{"formula": "melt-quenched amorphous Al2O3", "case": "Se dopant on an Al site, mean over sites", "xc": "HSE06 hybrid DFT", "remark": "this method failed its lab check; a learned potential made the glass; only 3 of 6 sites gave a value", "effective correlation energy U (charge +2) [eV]": -0.23, "effective correlation energy U (charge +1) [eV]": 2.61}
{"formula": "melt-quenched amorphous InGaZnO4", "case": "Pb dopant on a Ga site, mean over sites", "xc": "HSE06 hybrid DFT", "remark": "this method failed its lab check; a learned potential made the glass", "effective correlation energy U (charge 0) [eV]": -0.54}